compound; space group; theory; remark; result
Ru4SnSi3; R3; DFT-PBEsol; -; "unit-cell volume (hexagonal axes) 335.3 Å³; number of formula units Z 3; volume per atom 13.97 Å³"
AgS2Sc; R-3m; DFT-r2SCAN; -; "volume of the conventional unit cell (hexagonal axes, 12 atoms) 276.1 Å³; volume per atom 23.01 Å³"
RuCo6Ni2; Immm; MACE-MPA-0 (machine-learned potential); -; "conventional cell volume 205.4 Å³; number of atoms in the cell 18"
B2CrV; Amm2; TM; -; "unit cell volume 68.38 Å³; number of formula units Z 2"
InPbSe; R-3m; DFT (LDA); doubtful: it relaxed to a cell whose proportions differ from the given one's by over 8%; "volume of the conventional unit cell (hexagonal axes) 561.8 Å³; number of formula units Z 6"
Ba2Hg2I2O3; P-1; DFT (LDA); -; "cell volume 455.8 Å³; number of formula units Z 2"
Sn8PbSi; I-4; DFT-HSE06; -; "volume of the conventional unit cell 678.2 Å³; number of formula units Z 2"
Mo2W3C5; Amm2; MACE-MPA-0 (machine-learned potential); -; volume of the unit cell (20 atoms) 205.4 Å³
HfPdRhSn; F-43m; HISS; -; "unit cell volume (16 atoms) 272.7 Å³; volume per atom 17.04 Å³"
BBa2HN2; R-3m; PET-MAD-S 1.6 (machine-learned potential); -; cell volume V (hexagonal axes, 18 atoms) 390.4 Å³
FO2V; Cc; DFT-r2SCAN; -; cell volume (16 atoms) 195.0 Å³
Cu3TaSeS2Te; Cm; DFT-r2SCAN; -; unit cell volume (Z = 2) 361.3 Å³